Calculated properties

formula  space group  theory  result
Be2C (beryllium carbide)  Fm-3m, cubic  PET-OMat-S (machine-learned potential)  unit cell volume (12 atoms) 81.34 Å³
Ba2NiCu  R3m, rhombohedral  SevenNet-0 (machine-learned potential)  unit-cell volume (hexagonal axes) 416.4 Å³; number of formula units Z 3
SrMoO3  I4/mcm  PBEsol  unit cell volume (20 atoms) 247.3 Å³; volume per atom 12.37 Å³
Al5InN6  P2/m  PET-MAD-S 1.6 (machine-learned potential)  unit cell volume 108.2 Å³; number of formula units Z 1
ZrO2I2  P-1, triclinic  r²SCAN+D3(BJ)  conventional cell volume 269.2 Å³; number of formula units Z 2; volume per atom 26.92 Å³
Pt3Sb  I4/mmm  r2SCAN  conventional cell volume (Z = 4) 269.1 Å³
Ga4Lu3InO12  R3  SevenNet-l3i5 (machine-learned potential)  unit cell volume (hexagonal axes) 729.1 Å³; number of atoms in the cell 60
RbI  P63/mmc  r²SCAN+rVV10  cell volume (Z = 2) 194.8 Å³; volume per atom 48.71 Å³
Ca5Ge3H  I4/mcm, tetragonal  PBE  unit-cell volume 872.9 Å³; number of atoms in the cell 36
alpha-cristobalite silica  -  Tersoff (force field)  cell volume 183.7 Å³; number of formula units Z 4
CuHf4N3  R-3m, rhombohedral  r2SCAN  unit-cell volume (hexagonal axes, Z = 3) 316.1 Å³
Al2NP  P-4m2, tetragonal  r2SCAN  cell volume 59.04 Å³; number of formula units Z 1
Bi3SBr3  C2/m, monoclinic  r²SCAN+rVV10  cell volume V 897.4 Å³; number of formula units Z 4
Pd4Cd5  C2/m  r2SCAN  unit cell volume (18 atoms) 314.7 Å³; volume per atom 17.48 Å³
FeMoO4  P2/c  r²SCAN+U  volume of the conventional unit cell (12 atoms) 133.8 Å³; volume per atom 11.15 Å³
SrPb3I2Br6  C2/m  r²SCAN+rVV10  volume of the conventional unit cell 925.4 Å³; number of atoms in the cell 24; volume per atom 38.56 Å³